Simulation summary

## Ga2AgAsSe2 (space group I-4m2)
r2SCAN+rVV10 results
EFG V_zz (Ag): -6.35 ×10²¹ V/m²
EFG asymmetry (Ag): 0.00
EFG V_zz (Ga): -3.17 ×10²¹ V/m²
EFG asymmetry (Ga): 0.53
magnitude of C_Q(Ga): 13.1 MHz
highest ν_NQR(Ga): 6.86 MHz

## bismuthinite (Bi2S3) (space group Pnma), N on S's site, site 4c at 0.21 0.25 0.31
r2SCAN+rVV10 with HSE06 band edges results
0–0 transition energy for electron capture starting from charge state 0: 1.48 eV
average vibrational quantum for electron capture by a centre of charge 0: 20 meV

## GaIn2Sc8 (space group Immm)
r2SCAN results
In atomic magnetic moment μ(In): -0.08 μ_B
Ga atomic magnetic moment μ(Ga): -0.04 μ_B

## glassy (SiO2)0.583(B2O3)0.143(ZnO)0.274
r2SCAN with HSE06's shift results
remark: a learned potential made the glass
theoretical band gap energy by the Tauc method: 5.146 eV
RI at 633 nm: 1.534

## GaCo2Ca (space group R-3m)
r2SCAN results
elastic stiffness C11: 213 GPa
elastic stiffness C12: 84.8 GPa
elastic stiffness C13: 9.4 GPa
elastic stiffness C33: 123 GPa
elastic stiffness C44: 10.8 GPa
elastic stiffness C14: -1.3 GPa

## amorphous Al2O3/crystalline Hf3NbC4 interface, with 7 interfacial O atoms per nm²
r2SCAN results
remark: a learned potential made the glass; this method failed its lab check
gate electrode EWF: 4.138 eV

## Zn2Al2S5 (space group P21), electrons
HSE06+SOC results
thermopower at 900 K for a doping level of 1e+18 cm⁻³: -531 μV/K
thermopower at 900 K for a doping level of 1e+19 cm⁻³: -339 μV/K
thermopower at 900 K for a doping level of 1e+20 cm⁻³: -195 μV/K
thermopower at 900 K for a doping level of 1e+21 cm⁻³: -105 μV/K

## Rh6Mn5Sb (space group Immm)
r2SCAN results
Mn–Rh nearest-neighbor distance: 2.61 Å
Rh–Sb nearest-neighbor distance: 2.66 Å

## Au4Mn (space group I4/m)
r2SCAN results
modulus of rigidity: 32.0 GPa
modulus of elasticity in tension: 89.3 GPa
Poisson's ratio σ: 0.39
density ρ: 16.4 g/cm3
inverse volume compressibility: 142 GPa
A_U: 0.89
expt.: density = 16.7 g/cm³ (ordered tetragonal)

## NpSrKCl6 (space group P-31c)
r2SCAN+U results
magnetic polarization J: 0.15 T

## PtCoCaO6 (space group P312)
r2SCAN results
density of states N(E) averaged over approximately E_F ± 0.2 eV: 0.416 states/eV per atom
DOS spin polarization near E_F: -94.90 %

## AgSnO5As(100) surface (space group C2/c), O-terminated, with O and AgSnOAs beneath
r2SCAN results
surface energy: 0.62 J/m²

## TiTa2Se4 (space group C2/m)
PBEsol+DMFT results
max. long-lived d moment (PM state): 1.008 μ_B
maximum instantaneous local moment of a d shell: 1.768 μ_B
mass enhancement m*/m: 1.910

## AuBa2N(11-20) surface (space group R3m), t_film = 6.0 Å
BEEF-vdW results
theoretical band gap: 0.40 eV

## AcIBrF (space group R3m)
r2SCAN+rVV10 results
Ac–F nearest-neighbor distance: 2.54 Å
Br–F nearest-neighbor distance: 3.20 Å
Ac–I nearest-neighbor distance: 3.42 Å

## ordered MoSe0.5Te1.5 (space group Pm), -3% strain applied along the [100] axis
vdW-DF2 results
theoretical band gap: 0.00 eV